Calculated properties

vdW-DF2 run on Ba2YInSe5 (Cmc21) finished: volume of the conventional unit cell (36 atoms) = 1187 Å³
DFT-PBE run on Sc2TaNbO8 (P2) finished: volume of the conventional unit cell = 142.8 Å³, number of atoms in the cell = 12, volume per atom = 11.90 Å³